Calculated properties

monoclinic TaNbO5 (Pm, #6), biaxially strained by +2.4% in the (001) plane by r2SCAN meta-GGA → average in-plane stress (σxx + σyy)/2 (tensile > 0) 11.05 GPa
orthorhombic Sr2TaNO3 (Cmcm, #63), -3.6% biaxial strain parallel to (010), zero out-of-plane strain by GGA-PBEsol → average in-plane stress (σxx + σyy)/2 (tensile > 0) -14.39 GPa